Simulation summary

| Crystal | Space group | Case | Functional | Remark | Result |
|---|---|---|---|---|---|
| Pt7Al | Fm-3m | neutral Pt vacancy (next to 2 Al and 10 Pt), 32-atom cell | vdW-DF-cx | - | mean density of states in a window of roughly ±0.4 eV centred on EF 0.983 states/eV per atom |
| Cu3BiS4 | I-42m | - | r²SCAN | - | mean density of states in a window of roughly ±0.4 eV centred on EF 0.586 states/eV per atom |
| PtRhSr6 | P-31c | neutral vacancy on the platinum sublattice, 32-atom simulation cell | optB88-vdW | - | mean density of states in a window of roughly ±0.4 eV centred on EF 0.552 states/eV per atom |
| NiCo4 | Immm | - | MVS | - | mean density of states in a window of roughly ±0.4 eV centred on EF 0.982 states/eV per atom; spin polarisation of the electronic states near the Fermi level -74.66 %; largest local spin magnetic moment μ_spin 1.870 μB |
| Al2LiSc2 | P4/mbm | - | r²SCAN | - | mean density of states in a window of roughly ±0.4 eV centred on EF 0.700 states/eV per atom |
| SnZr2 | Pnma | neutral zirconium self-interstitial, 24-atom simulation cell | HSE12s | - | mean density of states in a window of roughly ±0.4 eV centred on EF 0.625 states/eV per atom |
| Sn5Se6 | C2/m | - | GGA-PBEsol | - | mean density of states in a window of roughly ±0.4 eV centred on EF 0.409 states/eV per atom; polycrystalline shear modulus in the Voigt-Reuss-Hill approximation 20.06 GPa; Hill-averaged Young's modulus 52.27 GPa; isotropic Poisson ratio (VRH) 0.303; longitudinal sound speed in the polycrystalline material 3.435 km s⁻¹; shear sound speed (polycrystalline) 1.827 km s⁻¹ |
| Ag2BiF8 | C2/m | - | OFR2 | - | mean density of states in a window of roughly ±0.4 eV centred on EF 0.371 states/eV per atom |
| ordered ZrSi2.5Ge1.5C2 | R3m | P = 1 GPa | GFN1-xTB (tight binding) | - | mean density of states in a window of roughly ±0.4 eV centred on EF 0.592 states/eV per atom |
| RhN2 | Pnnm | - | BLYP | - | mean density of states in a window of roughly ±0.4 eV centred on EF 0.477 states/eV per atom |
| Mo5Hf5Ge6 | P321 | - | HSE12s | - | mean density of states in a window of roughly ±0.4 eV centred on EF 0.491 states/eV per atom |
| Sn3Ag7Au2 | Amm2 | mercury atom occupying a gold lattice site, 1 out of 6 | GGA-PBEsol | doubtful | mean density of states in a window of roughly ±0.4 eV centred on EF 0.322 states/eV per atom |
| Pd8Mo3Nb | C2/m | - | r²SCAN | - | mean density of states in a window of roughly ±0.4 eV centred on EF 0.605 states/eV per atom; polycrystalline shear modulus in the Voigt-Reuss-Hill approximation 98.44 GPa; Hill-averaged Young's modulus 258.7 GPa; isotropic Poisson ratio (VRH) 0.314; longitudinal sound speed in the polycrystalline material 5.651 km s⁻¹; shear sound speed (polycrystalline) 2.942 km s⁻¹ |
| Al5Co | I4/mcm | - | GGA-PBEsol | - | mean density of states in a window of roughly ±0.4 eV centred on EF 0.342 states/eV per atom; polycrystalline shear modulus in the Voigt-Reuss-Hill approximation 51.82 GPa; Hill-averaged Young's modulus 134.0 GPa; elastic stiffness c11 179.8 GPa; elastic stiffness c12 53.12 GPa; elastic stiffness c13 71.60 GPa |
| Cu2La3O7 | I4/mmm | - | mBEEF | - | mean density of states in a window of roughly ±0.4 eV centred on EF 0.201 states/eV per atom |
| linzhiite (FeSi2) | - | - | MS-PBEl | - | mean density of states in a window of roughly ±0.4 eV centred on EF 0.368 states/eV per atom |